When SiO₂(amorphous)/HfO₂(largely crystalline) with a layer of 75% P–25% Nd mixed oxide is calculated with r2SCAN with HSE06's opening (remark: a learned potential made the glass; 4f levels left out), the calculated slab band gap is 4.815 eV. We ran r2SCAN with HSE06's opening on SiO₂(amorphous)/HfO₂(largely crystalline) with a layer of 50% V–50% Y mixed oxide (remark: a learned potential made the glass) and found that its calculated slab band gap is 3.272 eV. We ran r2SCAN with HSE06's opening on amorphous SiO2/largely crystalline HfO2 with an oxide layer of Ge, at 3.6×10¹⁴ cations/cm² (remark: a learned potential made the glass; this method failed its lab check) and found that its calculated slab band gap is 4.821 eV.